Computed values

- monoclinic GeSiSe3 in C2/m, germanium-on-silicon antisite, optimal growth conditions for forming the defect: r²SCAN+rVV10 with HSE06 band edges formation energy with the Fermi level at midgap -0.09 eV
- hexagonal LaAuAl in P-6m2: r²SCAN imaginary part of the dielectric constant due to interband transitions at 3 eV 8.2, imaginary part of the dielectric constant due to interband transitions at 5 eV 7.3
- DyCoGe in Pnma: r²SCAN net non-4f magnetic moment 0.00 μB per formula unit
- monoclinic Nb3Mn8In in Cm: r²SCAN partial DOS of Nb 4d states at E_F per eV and Nb atom 1.07, partial DOS of Mn 3d states at E_F per eV and Mn atom 0.62, partial DOS of In 5s states at E_F per eV and In atom 0.025, partial DOS of In 5p states at E_F per eV and In atom 0.20